{"formula": "LiBeB4N5", "sg": "Cmcm, orthorhombic", "xc": "G0W0 with the Bethe-Salpeter equation (from r2SCAN)", "energy of the lowest direct exciton by G0W0 and the Bethe-Salpeter equation [eV]": 5.45, "calculated binding energy of the exciton that the optical gap counts [eV]": 0.82}